DFT results

- CsGaP$_2$ [#19]: phonons at Γ and the response to a field (r²SCAN) static dielectric constant used in AMSET 9.4, polar phonon effective energy ħω_eff 18 meV
- AgCuP$_4$ [#14], temperature: 600, bands: hse06, carriers: holes, doping: 19: phonons at Γ and the response to a field (r²SCAN) static dielectric constant used in AMSET 14.6, polar phonon effective energy ħω_eff 14 meV
- HgAs2 [P-3m1]: phonons at Γ and the response to a field (r²SCAN) static dielectric constant used in AMSET 11.1, polar phonon effective energy ħω_eff 3 meV